According to PBEsol, TiCr$_{3}$Ge$_{2}$C$_{2}$ [P3m1, No. 156] (remark: the magnetic order is undecided) has a total magnetic moment of 0.00 μB per formula unit.
According to v2-sregTM, PrMnSi [P4/nmm, No. 129] (remark: other calculations of this phase find no net moment) has a magnetic moment of 4.21 μB per formula unit.
According to r²SCANh, CdCl2-type nickel iodide (remark: in its own antiferromagnetic order) has a magnetic moment of 0.00 μB/formula unit.
According to r2SCAN, LaOs$_{2}$Si$_{2}$ [I4/mmm, No. 139] has a magnetic moment of 0.00 μB per formula unit.